TiSiC2 in R3m
functional: PBEsol
conventional cell volume (hexagonal axes): 139.0 Å³
number of atoms in the cell: 12
volume per atom: 11.59 Å³

TiWSb2O8 in P1
functional: r2SCAN+rVV10
unit cell volume: 154.1 Å³
number of atoms in the cell: 12